r2SCAN gives CuGdPb (space group P63mc) a DOS at the Fermi level of 0.11 per eV per atom.
r2SCAN gives NSe5Ti4 (space group C2/m) a DOS at the Fermi level of 0.48 per eV per atom.
r2SCAN predicts that Sc15YZr4 (space group P4/mmm) has a DOS at the Fermi level of 0.93 per eV per atom.
r2SCAN gives CHo9O4Sb5 (space group P4/n) a DOS at the Fermi level of 0.076 per eV per atom.
r2SCAN predicts that CrFeV6 (space group C2/m) has a DOS at the Fermi level of 0.79 per eV per atom.
r²SCAN+rVV10 gives BaBi2Pt2 (space group I4/mmm) a DOS at the Fermi level of 0.45 per eV per atom.
r2SCAN predicts that C4Ca3Ir (space group C2/m) has a DOS at the Fermi level of 0.24 per eV per atom.
r2SCAN predicts that Pt5SbZr (space group P4/mmm) has a DOS at the Fermi level of 0.45 per eV per atom.